| Crystal | Space group | System | Functional | Remark | Result |
|---|---|---|---|---|---|
| Ni5Cu2Ga | I4/mmm, no. 139 | - | r2SCAN meta-GGA | - | magnetisation μ0M 0.23 T; P(EF) -29 % |
| La4In3Si | Pmm2, no. 25 | - | r2SCAN meta-GGA | - | bulk modulus B0 53 GPa |
| Ag4RhF7 | C2/m, no. 12 | - | r2SCAN meta-GGA | - | shortest Rh–F distance 1.97 Å; shortest Ag–F distance 2.24 Å |
| CsAlSe2(110) | C2/c, no. 15 | - | r²SCAN+rVV10 | - | surface formation energy 0.2 J m-2 |
| Hg11Ga4P4Cl16 | C2/m | - | r²SCAN + spin-orbit coupling | - | spin splitting of the valence band 0.00 meV; valence-band spin-splitting coefficient α 0.00 eV Å; SOC-induced conduction-band spin splitting 0.00 meV; linear spin-splitting coefficient of the conduction band 0.00 eV Å |
| C22H24N4NiO8 | P-1, no. 2 | - | r²SCAN+rVV10 | - | bulk modulus 17.8 GPa |
| KLaTeS | R3m, no. 160 | - | r²SCAN+rVV10 | - | Bader volume averaged over K sites 22.1 Å³; Bader volume averaged over La sites 22.8 Å³; Bader volume averaged over Te sites 49.9 Å³; Bader volume averaged over S sites 38.0 Å³ |
| Mg5CdS6 | C2/m | - | r2SCAN meta-GGA | - | shortest Mg–S distance 2.56 Å; shortest Cd–S distance 2.68 Å |
| Cd7HgS8 | P3m1 | - | GGA-PBEsol | - | minimum optical phonon frequency ω_min at the Γ point (imaginary modes negative) 18.31 cm-1 |
| RbPm(SeO4)2 | P-3, no. 147 | - | HSE06 hybrid DFT | 4f levels left out | theoretical VBM–CBM gap 6.1 eV |
| AgAuIn4 | P-3m1, no. 164 | superlattice period 2 + 2 | SOGGA | - | mean density of states in a window of roughly ±0.4 eV centred on EF 0.355 states/eV per atom |
| CaAgTl | P-6m2, no. 187 | - | r2SCAN meta-GGA | - | N(EF) including spin-orbit coupling 0.46 per eV per atom |
| SrYF5 | C2/c, no. 15 | magnesium substituting for yttrium (Mg_{Y}), growth conditions most conducive to defect formation | r²SCAN with HSE06 band edges | further charges may be stable | formation energy at the VBM for charge state 0 2.21 eV; formation energy at the VBM for charge state -1 3.98 eV |
| ordered Ba0.5Sr1.5Sn | Pmc21, no. 26 | p-type carriers | r²SCAN + spin-orbit coupling | The undoped crystal's own electrons and holes change the coefficient by 10 μV/K or more up to 10¹⁹ per cm³ at 600 K and up to 10²⁰ at 900 K, and the second set's often at heavier doping and lower temperature too. Those values, of which some even have their sign reversed, hang on the gap, and on giving electrons and holes the same relaxation time. r2SCAN usually makes a gap too narrow | thermoelectric power at 300 K and a carrier density of 1e+18 cm⁻³ 484 uV/K; thermoelectric power at 300 K and a carrier density of 1e+19 cm⁻³ 291 uV/K; thermoelectric power at 300 K and a carrier density of 1e+20 cm⁻³ 129 uV/K; thermoelectric power at 300 K and a carrier density of 1e+21 cm⁻³ 27 uV/K |
| Rh7PtGa4 | P-1 | - | r2SCAN meta-GGA | - | Bader volume averaged over Rh sites 15.3 Å³; Bader volume averaged over Pt sites 16.6 Å³; Bader volume averaged over Ga sites 11.1 Å³ |
| ZnTeO4 | P2/c, no. 13 | - | r2SCAN meta-GGA | - | avg. on-site spring constant k of Zn 134 N/m; avg. on-site spring constant k of Te 704 N/m; avg. on-site spring constant k of O 240 N/m |